At the r2SCAN level, Be1 N4 Si2 Zn1 (I4̄, #82) shows a formation energy of -1.13 eV/atom. At the r2SCAN level, Pt3 Si4 Sr2 Zn1 (P4̄m2, #115) shows a bare plasma frequency ω_pl of 4.96 eV, an rms Fermi velocity ⟨v_F²⟩^(1/2) of 6.87 ×10⁵ m/s, a product of resistivity and mean free path of 14.2 ×10⁻¹⁶ Ω m², a lowest Drude plasma frequency of 3.40 eV, a largest intraband plasma frequency of 5.58 eV and a resistivity × MFP along the best axis of 11.5 ×10⁻¹⁶ Ω m². At the r2SCAN+rVV10 with HSE06 band edges level, a Li atom occupying a Zn lattice site (Li_{Zn}) in Sb2 Sr1 Zn2 (P3̄m1, #164) shows a (0/−1) CTL above the VBM of 0.01 eV and a (0/−1) CTL below the CBM of 0.36 eV. At the r2SCAN+rVV10, against HSE06's band edges level, substitutional Rh (Rh_{C}) in rhombohedral C60 polymer (C) (R3̄m, #166) shows a donor ionisation energy (E_C − E_D) of 0.65 eV, a deepest defect level measured from the nearest band edge of 0.65 eV, a defect-related photoluminescence (PL) peak energy of 0.59 eV and a classical barrier for nonradiative carrier capture of 1.20 eV. At the r2SCAN+rVV10 level, Cd1 Mg2 Se2 Te1 (Cmc2₁, #36) shows a principal EFG component V_zz at the Mg site of 0.47 ×10²¹ V/m², an asymmetry parameter of the electric field gradient at Mg of 0.04, a magnitude of C_Q(Mg) of 2.26 MHz, a highest nuclear quadrupole resonance frequency of magnesium of 0.678 MHz, a principal EFG component V_zz at the Cd site of 1.00 ×10²¹ V/m² and an asymmetry parameter of the electric field gradient at Cd of 0.91. According to PBEsol, Al1 As5 Ga2 In2 (R3m, #160) has a V/N of 24.9 A^3/atom. At the r2SCAN+rVV10 level, I4/mmm In(110) on P63/mmc Nb2AlC(10-10), fit 2 shows a work of separation per unit area of 1.86 J m⁻², a shortest interatomic distance across the interface of 2.46 Å and a contact potential difference Φ(In) − Φ(Nb₂AlC) of -0.100 eV. At the r2SCAN+rVV10 level, C₁₆H₁₈CuO₁₀ (P1̄, #2) shows a principal EFG component V_zz at the Cu site of -9.12 ×10²¹ V/m², an asymmetry parameter of the electric field gradient at Cu of 0.15, a magnitude of C_Q(Cu) of 48.5 MHz and a highest nuclear quadrupole resonance frequency of copper of 24.4 MHz. According to r2SCAN+rVV10 shifted to the HSE06 gap, Se4 Te1 (Cc, #9) has a refractive index n (λ → ∞) of 3.36, an optical permittivity ε_opt of 11.3, an index of refraction at 589 nm of 3.87, a Δn(λ → ∞) of 0.747, a Δn at 589 nm of 0.755 and a direct absorption edge (α = 1 μm⁻¹) of 1.31 eV. According to HSE06+D3(BJ), As1 S2 (P4₂nm, #102) has a theoretical band gap of 0.00 eV. At the PBEsol level, C1 N2 Ta6(112̄1) surface (P3̄1m, #162) shows a WF of 4.34 eV. At the PET-OMat-S (machine-learned potential) level, Ga1 Ta8 (I4/mmm, #139) shows a lowest optical phonon frequency at Γ (imaginary shown as negative) of 59.86 cm⁻¹. According to r2SCAN with HSE06 band edges, C on O's site in ZnSO4 (Pnma) (site 8d at 0.12 0.07 0.33, in the growth that favours it most) (remark: further charges may be stable; By its imaginary polar vibration the perfect crystal would distort at 0 K, and these numbers are for the undistorted form) has a formation energy at the VBM for charge state +1 of 1.72 eV, a formation energy at the VBM for charge state 0 of 4.90 eV, a formation energy at the VBM for charge state -1 of 8.77 eV and a formation energy at the VBM for charge state -2 of 12.66 eV. According to r2SCAN+rVV10, Ba1 C1 Mn1 (P4/nmm, #129) has a maximum sphere-projected spin moment of 1.99 μ_B. At the DD-RSH-CAM level, a Nb atom occupying a Ti lattice site (Nb_{Ti}) in hexagonal BaTiO₃ (P6₃/mmc, #194) (Wyckoff position 2a (0, 0, 0)) (remark: further charges may be stable; The perfect crystal gains by a distortion that a defect or a carrier set off in another calculation, so it is probably unstable at 0 K, and these numbers are for the undistorted form) shows a (+1/0) CTL above the VBM of 4.04 eV. At the r2SCAN level, Au1 In1 Sn1 (F4̄3m, #216) shows a G of 18 GPa and a tensile modulus of 49 GPa.